WTaGe2Si2 (No. 99) | MACE-MPA-0 (machine-learned potential) | lowest zone-center optical phonon frequency (negative if imaginary): 93.17 cm^-1
ordered GaTe0.25Se0.75 (No. 156) | HSE06@PBE | computed bandgap: 1.08 eV
silver yttrium telluride (AgYTe2) (No. 113) | HSE06 | computed minimum direct band gap: 1.51 eV
2H-Si0.5Ge0.5 | GW (G0W0 from PBE) | computed minimum vertical band gap: 0.918 eV
cotunnite-type calcium fluoride | r²SCAN | formation energy: -4.21 eV per atom; vs experiment: CaF2 (Fm-3m): formation enthalpy -290.2 kcal/mol (291 K, precipitated)
potassium hafnium oxide (K2HfO3) (No. 193) | r2SCAN, of the electrons alone, at long wavelengths | birefringence δ: 0.261 | RI: 1.796
intermetallic SrCu (No. 194) | rev-vdW-DF2 | energy per unit area required to peel a layer from the bulk: 42.8 meV/Å²
vanadium dioxyfluoride (No. 9) | r²SCAN | V/N: 12.2 Å³ per atom